Calculated properties

Crystal, Space group, Functional, Result
Re2NiSn3, Cmmm, HSE03, volume of the conventional unit cell (12 atoms) 230.6 Å³
Na5Pr4Si4O16F, I-4, DFT-r2SCAN, volume of the conventional unit cell 793.8 Å³; number of formula units Z 2